{"formula": "Ag1 Ba1 Mg1 Pt1", "sg": "R3m", "xc": "DFT (r2SCAN)", "shear modulus [GPa]": 23.3, "Young's modulus [GPa]": 60.1, "Poisson ratio": 0.29, "density [g/cm³]": 7.36, "hydrostatic bulk modulus [GPa]": 47.1, "universal anisotropy index": 0.15}
{"formula": "Cu1 Ir1 Sc3", "sg": "Cmcm", "xc": "DFT (r2SCAN)", "shear modulus [GPa]": 44.5, "Young's modulus [GPa]": 116, "Poisson ratio": 0.30, "density [g/cm³]": 6.94, "hydrostatic bulk modulus [GPa]": 95.5, "universal anisotropy index": 0.29}
{"formula": "Ga1 Ni5 Ti6", "sg": "P-1", "xc": "DFT (r2SCAN)", "shear modulus [GPa]": 48.0, "Young's modulus [GPa]": 131, "Poisson ratio": 0.36, "density [g/cm³]": 6.53, "hydrostatic bulk modulus [GPa]": 156, "universal anisotropy index": 0.24}
{"formula": "Nb2Ge", "sg": "Pnma", "xc": "DFT (r2SCAN)", "shear modulus [GPa]": 100, "Young's modulus [GPa]": 255, "Poisson ratio": 0.27, "density [g/cm³]": 8.36, "hydrostatic bulk modulus [GPa]": 188, "universal anisotropy index": 0.42}
{"formula": "YIrGa4", "sg": "Cmcm", "xc": "DFT (r2SCAN)", "shear modulus [GPa]": 45.8, "Young's modulus [GPa]": 120, "Poisson ratio": 0.31, "density [g/cm³]": 8.64, "hydrostatic bulk modulus [GPa]": 103, "universal anisotropy index": 0.56}
{"formula": "Al3 Ge2 Zn1 Zr3", "sg": "P-62m", "xc": "DFT (r2SCAN)", "shear modulus [GPa]": 62.6, "Young's modulus [GPa]": 161, "Poisson ratio": 0.28, "density [g/cm³]": 6.02, "hydrostatic bulk modulus [GPa]": 123, "universal anisotropy index": 0.40}
{"formula": "Al9 Ni1 Sr1", "sg": "P63/mmc", "xc": "DFT (r2SCAN)", "shear modulus [GPa]": 45.5, "Young's modulus [GPa]": 114, "Poisson ratio": 0.25, "density [g/cm³]": 3.26, "hydrostatic bulk modulus [GPa]": 76.4, "universal anisotropy index": 0.29}
{"formula": "Sr3W2O9", "sg": "C2/c", "xc": "DFT (r2SCAN)", "shear modulus [GPa]": 62.9, "Young's modulus [GPa]": 158, "Poisson ratio": 0.25, "density [g/cm³]": 7.10, "hydrostatic bulk modulus [GPa]": 106, "universal anisotropy index": 0.21}
{"formula": "B4 Co1 Mn3", "sg": "Pm", "xc": "DFT (r2SCAN)", "shear modulus [GPa]": 176, "Young's modulus [GPa]": 430}
{"formula": "Ag2CoAlF7", "sg": "P-1", "xc": "r²SCAN+U", "shear modulus [GPa]": 28.0, "Young's modulus [GPa]": 75.1, "Poisson ratio": 0.34, "density [g/cm³]": 5.19, "hydrostatic bulk modulus [GPa]": 78.2, "universal anisotropy index": 0.28}
{"formula": "Rh1 Si2 V5", "sg": "P-4m2", "xc": "DFT (r2SCAN)", "shear modulus [GPa]": 130, "Young's modulus [GPa]": 326, "Poisson ratio": 0.26, "density [g/cm³]": 6.74, "hydrostatic bulk modulus [GPa]": 222, "universal anisotropy index": 0.08}
{"formula": "Pd6 Pt1 Zn1", "sg": "Fm-3m", "xc": "DFT (r2SCAN)", "shear modulus [GPa]": 53.0, "Young's modulus [GPa]": 146, "Poisson ratio": 0.37, "density [g/cm³]": 12.7, "hydrostatic bulk modulus [GPa]": 192, "universal anisotropy index": 1.2}